Compound, Space group, System, Theory, Remark, Result
Y4Rh3Au, P4/mmm, -, r2SCAN+SOC, -, N(E) within ~0.4 eV of EF 0.519 states/eV per atom
Co3NiTe8, #148, -, PBEsol, -, "N(E) within ~0.4 eV of EF 0.653 states/eV per atom; G_Hill 62.92 GPa; E_Hill 156.8 GPa; highest zone-center phonon frequency of the computed cell 228.2 cm^-1; energy of mixing ΔE_mix (reference states: NiTe2 and CoTe2, both in space group Pa-3) -1.304 meV/atom; Poisson's ratio νH in the Hill approximation 0.246"
Ag3AsO4, P-43n, at 6 GPa, r2SCAN, -, N(E) within ~0.4 eV of EF 0.249 states/eV per atom
Hf4Nb2C3N3, #10, "neutral Hf monovacancy (V_Hf) (site 2 of 2), 24-atom cell", r2SCAN, -, N(E) within ~0.4 eV of EF 0.220 states/eV per atom
Ba2CuO3, #71, "substitutional N on the O site (N_O) (next to 2 Cu), 1 in 15", LDA, -, N(E) within ~0.4 eV of EF 0.194 states/eV per atom
alpha′-Ag3In, Pm-3m, -, r2SCAN-L, doubtful, N(E) within ~0.4 eV of EF 0.326 states/eV per atom
ordered In2.5Ga0.5Se4, #82, on the lattice of In5GaS8, r2SCAN, -, N(E) within ~0.4 eV of EF 0.195 states/eV per atom
Sc3ZrSn2N2, P3m1, -, r2SCAN, -, N(E) within ~0.4 eV of EF 0.378 states/eV per atom
Nb4Ru, R-3m, -, LDA, -, N(E) within ~0.4 eV of EF 0.655 states/eV per atom
Ti8Al4CN3, #164, "-3% uniaxial strain along [1-100], other dimensions held", optB86b-vdW, -, N(E) within ~0.4 eV of EF 0.438 states/eV per atom
Nb6WZn, #139, "neutral W monovacancy (V_W), 32-atom cell", vdW-DF, -, N(E) within ~0.4 eV of EF 1.046 states/eV per atom
Fe2NiP, I-4, -, LDA, -, N(E) within ~0.4 eV of EF 0.846 states/eV per atom; spin polarization near the Fermi level -28.07 %; maximum local spin moment 2.252 μB
Ga3B5N6Sb2, #6, at 2.5 GPa, PBEsol, -, N(E) within ~0.4 eV of EF 0.147 states/eV per atom
Mn2Al4GaGe, #187, 1 + 1 superlattice, EV93, -, N(E) within ~0.4 eV of EF 0.585 states/eV per atom; spin polarization near the Fermi level -37.82 %; maximum local spin moment 1.709 μB
AlB2-type MnB2, #191, "substitutional Cu on the Mn site (Cu_Mn), 1 in 8", PBEsol, -, N(E) within ~0.4 eV of EF 0.331 states/eV per atom; spin polarization near the Fermi level 18.49 %; net spin magnetization integrated over the cell 3.859 μB; maximum local spin moment 2.334 μB
Pd3Se, #1, "neutral Se monovacancy (V_Se), 32-atom cell", HSE06, -, N(E) within ~0.4 eV of EF 0.418 states/eV per atom